| Formula | Space group | Method | Remark | Result |
|---|---|---|---|---|
| PtTi3S3Se5 | P3m1 | rVV10 | - | unit-cell volume (12 atoms) 258.3 Å³ |
| CoGdGe3 | I4mm | HISS | - | unit cell volume (10 atoms) 171.7 Å³; volume per atom 17.17 Å³ |
| GaPt5 | P-62m | PET-OMat-S (machine-learned potential) | - | unit cell volume 93.45 Å³; number of atoms in the cell 6; volume per atom 15.57 Å³ |
| In | Pm-3m | PBE | - | conventional cell volume 28.91 Å³; number of atoms in the cell 1 |
| LuCr2Ga2 | I4/mmm | MACE-MPA-0 (machine-learned potential) | - | unit-cell volume 168.6 Å³; number of atoms in the cell 10 |
| ZrTi3O8 | C222 | GFN1-xTB (tight binding) | - | volume of the conventional unit cell 259.9 Å³; number of formula units Z 2 |
| Cu4NiAl3S8 | P-4 | r2SCAN | - | volume of the unit cell 289.6 Å³; number of atoms in the cell 16; volume per atom 18.10 Å³ |
| HfCrCN | R3m | PET-OMat-S (machine-learned potential) | not the ground state | volume of the conventional unit cell (hexagonal axes, Z = 3) 127.5 Å³ |
| HgMnNi2 | Fm-3m | r2SCAN | - | cell volume 221.3 Å³; number of atoms in the cell 16 |
| Ga5Li3N6 | Cm | HSE06 | - | volume of the conventional unit cell (56 atoms) 585.8 Å³; volume per atom 10.46 Å³ |
| orthorhombic PtSi | - | PBE | - | volume of the conventional unit cell (Z = 4) 122.9 Å³ |
| RhNaK2F6 | Fm-3m | vdW-DF-cx | - | cell volume V (40 atoms) 591.1 Å³ |
| CdMg2Sb2 | Ibca | r2SCAN | - | volume of the conventional unit cell (80 atoms) 2386 Å³ |
| AlB2As3 | I-4m2 | PET-MAD-S 1.6 (machine-learned potential) | - | volume of the unit cell (12 atoms) 198.3 Å³; volume per atom 16.53 Å³ |
| CsBe2(BO3)F2 | R32 | r2SCAN+rVV10 | - | conventional cell volume (hexagonal axes) 359.6 Å³; number of atoms in the cell 27 |
| GaAlP2O8 | C2 | MACE-MPA-0 (machine-learned potential) | - | volume of the conventional unit cell 380.9 Å³; number of formula units Z 2 |
| 3C-Ag | - | PBE | - | volume of the unit cell (4 atoms) 71.27 Å³ |
| Ni3Pt13Cu2 | P-31m | r2SCAN | - | unit-cell volume 258.7 Å³; number of formula units Z 1 |
| Nb2Ta3 | I4/mmm | r2SCAN | - | unit-cell volume 180.2 Å³; number of formula units Z 2 |
| CsBiS2 | R3m | MACE-MPA-0 (machine-learned potential) | - | cell volume V (hexagonal axes, Z = 3) 379.4 Å³ |
| Ca2SeH2 | I4/mmm | LDA | - | unit cell volume (Z = 2) 156.7 Å³ |
| CS14 | R-3m | PET-MAD-S 1.6+D3(BJ) (machine-learned potential) | - | unit cell volume (hexagonal axes, 45 atoms) 1155 Å³ |
| CuPdW | Cmcm | r2SCAN | - | cell volume V 167.2 Å³; number of atoms in the cell 12 |
| GaAlInP2As | Cm | r2SCAN | - | unit cell volume (24 atoms) 548.9 Å³ |